crystal & symmetry & theory & directional harmonic mean hole mass ⟨1/mh*⟩⁻¹ [m_0] \\
\hline
SnZnO₂ & P2₁/m & r2SCAN+D3(BJ) & 1.459 \\
Li₃PSe₄ & P-43m & LAK & 1.774 \\